Calculated properties

According to r2SCAN meta-GGA, Cu1 Fe1 Ir2 (C2/m) has an E_hull of 73 meV atom⁻¹, a cohesion energy of 5.74 eV per atom, a DOS at EF of 0.69 per eV per atom, a γ_bare of 6.52 mJ/(mol K²), a density of 15.75 g/cm³ and a ΔEf with SOC of -0.044 eV per atom.
According to r2SCAN meta-GGA, In2 Pd1 Si1 Sr1 (I4mm) has an E_hull of 21 meV atom⁻¹, a cohesion energy of 3.65 eV per atom, a DOS at EF of 0.36 per eV per atom, a γ_bare of 4.25 mJ/(mol K²) and a density of 6.52 g/cm³.
According to r2SCAN meta-GGA, Sr2CuIn3 (Fmmm) has an E_hull of 78 meV atom⁻¹, a cohesion energy of 2.87 eV per atom, a DOS at EF of 0.51 per eV per atom, a γ_bare of 7.20 mJ/(mol K²) and a density of 5.69 g/cm³.
At the r2SCAN+rVV10 level, Ag1 As2 Au1 Sr2 (P6̄m2) shows an E_hull of 1 meV atom⁻¹, a cohesion energy of 3.82 eV per atom, a DOS at EF of 0.019 per eV per atom, a γ_bare of 0.24 mJ/(mol K²), a density of 7.15 g/cm³ and a ΔEf with SOC of -0.989 eV per atom.